Calculated properties

Q: What does PET-OMat-S (machine-learned potential) give for HfNiCuIn in F-43m?
A: The unit cell volume is 252.9 Å³, the number of formula units Z is 4 and the volume per atom is 15.80 Å³.

Q: What does HISS+SOC give for Ga3AlAsP3 in Pmm2?
A: The unit cell volume (8 atoms) is 165.2 Å³ and the volume per atom is 20.65 Å³.